Compound	Symmetry	Method	Thermal pressure coefficient along the a axis at room temperature [MPa/K]	Thermal pressure coefficient along the b axis at room temperature [MPa/K]	Temperature derivative of thermal pressure in the c direction at room temperature [MPa/K]
GeO8Ti3	C222	DFT-r2SCAN	2.8	2.7	2.9